Computed values

1. triclinic C18H36Cl4N8O6Pt (P-1): r2SCAN+rVV10 closest H–O contact distance 1.01 angstrom, closest N–H contact distance 1.02 angstrom, closest H–C contact distance 1.08 angstrom, closest C–O contact distance 1.24 angstrom, closest N–C contact distance 1.28 angstrom, closest N–Pt contact distance 2.02 angstrom
2. tetragonal Ce4AmN5 (I4/mmm): r²SCAN closest Ce–N contact distance 2.49 angstrom, closest Am–N contact distance 2.53 angstrom
3. triclinic MgSe2O7 (P-1): r²SCAN closest Se–O contact distance 1.61 angstrom, closest Mg–O contact distance 2.05 angstrom
4. tetragonal YPtCuAl2 (I4mm): r²SCAN closest Cu–Al contact distance 2.48 angstrom, closest Pt–Al contact distance 2.51 angstrom, closest Y–Cu contact distance 3.09 angstrom
5. Ba2BiNbO6 (R-3): r²SCAN closest Nb–O contact distance 2.00 angstrom, closest Bi–O contact distance 2.34 angstrom, closest Ba–O contact distance 2.73 angstrom
6. tetragonal CoRuGa2 (P4/mmm): r²SCAN closest Co–Ga contact distance 2.52 angstrom, closest Ru–Ga contact distance 2.57 angstrom
7. monoclinic NaFeP2O7 (P2_1/c): r2SCAN+U closest P–O contact distance 1.50 angstrom, closest Fe–O contact distance 1.95 angstrom, closest Na–O contact distance 2.38 angstrom
8. trigonal TiCoNi (P-3m1): r²SCAN closest Ti–Co contact distance 2.43 angstrom, first-neighbor distance r(Ni–Ni) 2.49 angstrom
9. tetragonal Ni5PtSn2 (I4/mmm): r²SCAN first-neighbor distance r(Ni–Ni) 2.65 angstrom, closest Ni–Pt contact distance 2.65 angstrom, closest Ni–Sn contact distance 2.65 angstrom
10. YPd7Ge2 (I4/mmm): r²SCAN closest Pd–Ge contact distance 2.48 angstrom, closest Y–Pd contact distance 2.87 angstrom
11. hexagonal Ag6Zn6In (P6/mmm): r²SCAN first-neighbor distance r(Zn–Zn) 2.57 angstrom, first-neighbor distance r(Ag–Ag) 2.71 angstrom, closest Ag–Zn contact distance 2.75 angstrom, closest Ag–In contact distance 2.96 angstrom
12. Na2WMoO6 (P21/c): r2SCAN+U closest W–O contact distance 1.89 angstrom, closest Mo–O contact distance 1.98 angstrom, closest Na–O contact distance 2.39 angstrom
13. tetragonal WNi6Cu (P4/mmm): r²SCAN closest Ni–Cu contact distance 2.49 angstrom, first-neighbor distance r(Ni–Ni) 2.49 angstrom, closest W–Ni contact distance 2.50 angstrom
14. tetragonal FeGe2 (I4/mcm): r²SCAN first-neighbor distance r(Fe–Fe) 2.46 angstrom, closest Fe–Ge contact distance 2.55 angstrom
15. trigonal RbSb(PO4)2 (P-3): r²SCAN closest P–O contact distance 1.48 angstrom, closest Sb–O contact distance 1.96 angstrom, closest Rb–O contact distance 3.02 angstrom
16. orthorhombic TbCr6Ge6 (Amm2): r²SCAN first-neighbor distance r(Ge–Ge) 2.53 angstrom, first-neighbor distance r(Cr–Cr) 2.56 angstrom, closest Cr–Ge contact distance 2.57 angstrom, closest Tb–Ge contact distance 2.88 angstrom
17. orthorhombic MnSn2SbO8 (Cmmm): r2SCAN+U closest Mn–O contact distance 1.93 angstrom, closest Sb–O contact distance 1.97 angstrom, closest Sn–O contact distance 2.05 angstrom
18. cubic PtRh2S4 (Fd-3m): r²SCAN closest Pt–S contact distance 2.31 angstrom, closest Rh–S contact distance 2.37 angstrom
19. Ti2VB4 (Immm): r²SCAN first-neighbor distance r(B–B) 1.73 angstrom, closest Ti–B contact distance 2.29 angstrom, closest V–B contact distance 2.35 angstrom
20. rhombohedral Zr2C (R-3m): r²SCAN closest Zr–C contact distance 2.30 angstrom
21. monoclinic La3Au4Zn2 (C2/m): r²SCAN closest Au–Zn contact distance 2.60 angstrom, closest La–Au contact distance 3.20 angstrom
22. monoclinic Tl2Cu3PdF12 (C2): r²SCAN closest Cu–F contact distance 1.89 angstrom, closest Pd–F contact distance 1.93 angstrom, closest Tl–F contact distance 2.79 angstrom
23. cubic YScNiPt (F-43m): r²SCAN closest Sc–Ni contact distance 2.89 angstrom, closest Y–Ni contact distance 2.89 angstrom, closest Y–Pt contact distance 2.89 angstrom
24. orthorhombic Fe6IrPt5 (Immm): r²SCAN closest Fe–Ir contact distance 2.63 angstrom, closest Fe–Pt contact distance 2.64 angstrom